Simulation summary

compound & space group & method & electron mass (at 9° from [10−1]) [m_e] & electron mass (at 8° from [101]) [m_e] & electron mass (along b) [m_e] \\
\hline
CaYb(CN2)Cl2 & Cm & r2SCAN & 1.2 & 1.3 & 1.8 \\